Calculations on CH3ON5 (Cc, #9) with hybrid DFT (HSE06) yield a calculated Eg^dir of 4.50 eV and a calculated Eg^SOC of 4.50 eV. With DFT (r2SCAN), we obtain for Sr2GaAl7 (P-4m2) an avg. Bader charge (Sr) of 1.34 e, an avg. Bader charge (Ga) of -1.14 e and an avg. Bader charge (Al) of -0.22 e. With DFT (r2SCAN), we obtain for YCo2Al2B (P4/mmm, #123) an on-site magnetic moment m_Co of 0.71 Bohr magnetons and an on-site magnetic moment m_B of -0.03 Bohr magnetons. With hybrid DFT (HSE06), we obtain for TlCaO2Br (P21/m) a calculated Eg^dir of 3.33 eV, a calculated Eg^SOC of 2.81 eV and a calculated lowest direct energy gap with spin–orbit effects of 3.32 eV. Calculations on K2ZnHfO4 (I-4) with r2SCAN shifted to the HSE06 gap yield an E_onset (direct absorption, α = 1/μm) of 5.51 eV, a calculated absorption onset relative to the band gap of 0.82 eV, an E_onset (direct absorption, α = 10/μm) of 6.36 eV, an α_direct at λ = 589 nm of 0.00 per μm and a maximum theoretical PV efficiency for a 0.5-micrometer-thick absorber (direct absorption only) of 0.0 %. Calculations on FrLuO2 (P63/mmc) with r2SCAN+D3(BJ) yield a heat of formation of -2.81 eV atom⁻¹. With r2SCAN+SOC, we obtain for Mg2Cd2HgTe5 (R3m, #160) an electron effective mass m* of 0.09 m0. With DFT (r2SCAN), we obtain for SmNi2Si2 (I4/mmm) a reflectivity (450 nm) of 38 %, a reflectivity (550 nm) of 34 %, a reflectivity (633 nm) of 47 % and a reflectivity (650 nm) of 48 %. With DFT (r2SCAN), we obtain for CeNiPaS4 (P-1, #2) a magnetic moment of 0.14 Bohr magnetons per atom. Calculations on D022 NbAl3 (I4/mmm) (at 300 K) with DFT (r2SCAN) yield a median heat-carrier MFP of 42 nm, a median vg (heat carriers) of 3.9 km s⁻¹ and a median relaxation time of heat-carrying phonons of 11 ps. Calculations on a (0001)-oriented surface of ZnGeAs2 (R3m, #160) (Zn termination above As) with DFT (r2SCAN) yield a work function of 3.37 eV. Calculations on NaLi2YP2 (P-3m1, #164) with TASK yield an electron effective mass m* of 0.48 m0. With DFT (r2SCAN), we obtain for Ca2YIn9 (P4/mmm, #123) a Ca-site Vzz of 0.21 ×10²¹ V/m², a quadrupole asymmetry parameter for calcium of 0.00, an absolute value of eQV_zz/h at the calcium nucleus of 0.206 MHz, a highest nuclear quadrupole resonance frequency of calcium of 0.044 MHz, an Y-site Vzz of -1.25 ×10²¹ V/m² and a quadrupole asymmetry parameter for yttrium of 0.00. With DFT (r2SCAN), we obtain for CaTiIr (P4/nmm, #129) (remark: metallic, and in good metals electrons carry most of the heat) an electronic part of the thermal conductivity at 300 K derived from the electrical resistivity via the W–F law of 7.9 W/(m·K), a B/G of 4.54, a longitudinal wave velocity of 3.58 km s⁻¹, a speed of sound (transverse waves) of 1.48 km s⁻¹, a vm of 1.67 km s⁻¹, a Debye characteristic temperature of 177 K and a κ_min of 0.46 W/(m·K). With DFT (r2SCAN), we obtain for Mg2Cd3S4Te (R3m, #160) a hole conductivity effective mass (directional harmonic mean) of 0.485 m0. With DFT (r2SCAN), we obtain for FeInSn2O6 (R3, #146) a width of the transparency window above the lowest plasmon of 0.00 eV, a C* value in CIELAB colour space of 15, a L* of 25, a CIELAB red–green component of 10, a color coordinate b* of -11 and a smallest eigenvalue of the plasma frequency tensor of 2.51 eV. Calculations on SrYAgTe2Se (Cmcm, #63) with r2SCAN+rVV10 yield an avg. Bader charge (Ag) of 0.05 e, an avg. Bader charge (Sr) of 1.51 e, an avg. Bader charge (Y) of 1.89 e, an avg. Bader charge (Te) of -1.14 e and an avg. Bader charge (Se) of -1.17 e. With DFT (r2SCAN), we obtain for NbNi5Cu2 (I4/mmm, #139) an imaginary part of the interband dielectric function at 0.5 eV of 59, an imaginary part of the interband dielectric function at 0.75 eV of 56, an imaginary part of the interband dielectric function at 1 eV of 64, an imaginary part of the interband dielectric function at 1.25 eV of 45, an imaginary part of the interband dielectric function at 1.5 eV of 44 and an imaginary part of the interband dielectric function at 2 eV of 31. Calculations on Rb2Sc2P2S (I4/mmm, #139) with PET-MAD-S 1.6 (machine-learned potential) yield a volume of 28.3 Å³ per atom. With r2SCAN+U, we obtain for a (100)-oriented surface of HoFeO3 (Pnma, #62) (2 O termination above Ho) an outward displacement of the outermost O atoms relative to the slab centre of -0.24 Å. With r2SCAN+rVV10, we obtain for a (001)-oriented surface of Ga2AlAsSe3 (Cm, #8) (a half-occupied layer of Ga termination above Se, from the bulk band edges) an E_vac − E_VBM of 5.27 eV. With DFT (r2SCAN), we obtain for TiNi3Pt4 (I4/mmm) a net magnetization of 0.31 T and a spin polarization ratio at the Fermi level of -61 %. With DFT (r2SCAN), we obtain for Zr2V3Ge4 (Pnma, #62) a magnetic moment of 0.09 Bohr magnetons per atom. With DFT (r2SCAN), we obtain for YInSe2 (R3m) a heat of formation of -1.50 eV atom⁻¹.